Computed values

Ti4C3O in Pm-3m was studied in RPA@r²SCAN, where its enthalpy of mixing ΔH_mix from the Fm-3m end members TiC and TiO equals -97.53 meV atom⁻¹.